Calculated properties

Calculations on Fe₃Pt (#63) with r²SCAN yield an energy above the hull (EAH) of 41 meV per atom, an E_coh per atom of 5.08 eV atom⁻¹, an electronic DOS g(EF) of 0.61 per eV per atom, a Sommerfeld constant without mass enhancement of 5.76 mJ/(mol K²), a D_calc of 11.56 g/cm3 and an E_form (SOC) of -0.164 eV atom⁻¹.

With PBEsol+DMFT, we obtain for VP₂ (vanadium diphosphide) (#12) a Sommerfeld parameter γ of 0.966 mJ/(mol K²).

Calculations on Hf₂CrFe₃ (#166) with r²SCAN yield an energy above the hull (EAH) of 94 meV per atom, an E_coh per atom of 5.13 eV atom⁻¹, an electronic DOS g(EF) of 0.78 per eV per atom, a Sommerfeld constant without mass enhancement of 11.04 mJ/(mol K²), a D_calc of 11 g/cm3 and an E_form (SOC) of -0.103 eV atom⁻¹.

With PBEsol+DMFT, we obtain for RhSn4 (P3121) (-1% biaxial strain in the (11-20) plane) a Sommerfeld parameter γ of 4.210 mJ/(mol K²).